GeRbS2SeTl [C2/m] was studied in r²SCAN+rVV10, where its field gradient Vzz (Ge) equals 6.84 ×10²¹ V/m², its field gradient's asymmetry (Ge) equals 0.94, its quadrupole coupling size (Ge) equals 32.4 MHz, its highest NQR line (Ge) equals 4.99 MHz, its field gradient Vzz (Se) equals 34.1 ×10²¹ V/m² and its field gradient's asymmetry (Se) equals 0.11.
CuFe2InSe4 [I-42m] was studied in r2SCAN (remark: may be too low, without LO-TO splitting), where its highest phonon frequency equals 234 cm-1.
Within r²SCAN+rVV10, cubic Cs2PbCl6(111) covered by 3C-Ag(111) (remark: this method failed a lab check: work of separation) is found to have a work of separation of 1.17 J/m².
The Li_{Ca} defect in calcium magnesium oxide Ca3MgO4 [Cmmm] (site 2a: 0 0 0) was studied in r²SCAN with HSE06 band edges, where its unpaired electrons (charge +1) equals 0.00, its unpaired electrons (charge 0) equals 1 and its unpaired electrons (charge -1) equals 0.00.
Within r²SCAN+U, Cs2NaCrF6 [R-3m] is found to have a highest phonon frequency of 570 cm-1, a highest longitudinal phonon frequency at gamma of 568 cm-1, a mean phonon frequency of 230 cm-1, a Debye temperature of the mean phonon frequency of 442 K, a widest phonon gap of 91 cm-1 and a zero point energy of 42.8 meV/atom.
cubic C(111) covered by orthorhombic As2O5(101) was studied in r²SCAN+rVV10, where its shortest distance across equals 1.38 Å.
Within r2SCAN, the zinc indium sulfide Zn5In2S8 [I-4m2] is found to have a density of 4.16 g/cm³, an energy above competing phases of 27 meV/atom and a cohesive energy of 3.27 eV/atom.
Within r2SCAN, the sodium cadmium aluminum sulfide NaCd2AlS4 [I-42m] is found to have an electron mass (in the ab plane) of 0.24 m_e and an electron mass (along c) of 0.26 m_e.
Within r²SCAN+rVV10, the cesium nickel uranium selenide CsNiUSe3 [Cmcm] is found to have a calculated band gap with spin-orbit coupling of 0.00 eV.
Within r²SCAN+rVV10, ZrC5H5Br3 [P-1] is found to have a mean Bader charge (Zr) of 2.16 e, a mean Bader charge (C) of -0.17 e, a mean Bader charge (H) of 0.11 e and a mean Bader charge (Br) of -0.61 e.
Within r2SCAN, the tungsten nickel phosphide WNiP2 [P63/mmc] is found to have a states at the Fermi level of 0.24 per eV per atom.
Within HSE06, BO6Y3 [Cmc21] is found to have an electronic permittivity of 3.58, a refractive index of 1.89, a birefringence of 0.031, a reflectance below the gap of 0.095 and an electronic polarisability of 13.4 Å³ per formula unit.